Simulation summary

We ran PET-OMat-S+D3(BJ) (machine-learned potential) on monoclinic HfSn2S2Se4 (space group C2/m, #12) and found that its conventional cell volume (18 atoms) is 442.2 Å³.
We ran TM on rhombohedral Lu2MoWN6 (space group R3, #146) (remark: doubtful: the cell isn't fully relaxed) and found that its cell volume V (hexagonal axes) is 364.1 Å³ and its number of formula units Z is 3.
When Cs6B2S5O (space group Pm) is calculated with GGA-PBEsol, the unit cell volume is 648.5 Å³ and the number of formula units Z is 1.
We ran GGA-PBEsol on monoclinic Sn2As2Te5 (space group Cm, #8) and found that its cell volume V (18 atoms) is 534.9 Å³ and its volume per atom is 29.72 Å³.
We ran r²SCAN on tetragonal AgScTe2 (space group P-4m2, #115) and found that its conventional cell volume (Z = 1) is 136.0 Å³.
We ran GGA-PBEsol on monoclinic CsNaH4N2 (space group Pm, #6) and found that its conventional cell volume (8 atoms) is 126.4 Å³.
When rhombohedral TlYSn2S4 (space group R-3m, #166) is calculated with r²SCAN, the unit-cell volume (hexagonal axes) is 627.1 Å³ and the number of atoms in the cell is 24.
When orthorhombic WVO4 (space group Cmmm, #65) is calculated with GGA-PBE, the volume of the unit cell is 129.9 Å³, the number of formula units Z is 2 and the volume per atom is 10.83 Å³.